Task: estimate the r²SCAN shifted to the HSE06 gap result for KBePaS4 [No. 11].
Answer: n(589 nm, E ⊥ ab) 2.56, n_a(589 nm) 3.06 and b-axis refractive index at 589 nm 3.64

Q: What does HSE06 give for diffusion of the Ti_Zn-Va_Zn complex in wurtzite zinc(II) oxide (q=0)?
A: The (0 0 1) in-plane migration barrier is 1.58 eV and the energy of the highest-lying transition state in which the impurity atom moves is 1.58 eV.